La₀.₁₈₁₈Si₀.₁₈₁₈O₀.₆₃₆₄ glass, C_Si, site-averaged, E_F at VBM, referenced to graphite and elemental Si by r2SCAN (remark: the same calculation in HSE06 failed its lab check; a learned potential made the glass) -> defect formation energy E_f in the +1 charge state 4.66 eV, defect formation energy E_f in the 0 charge state 4.99 eV, defect formation energy E_f in the -1 charge state 9.04 eV, defect formation energy E_f in the -2 charge state 11.43 eV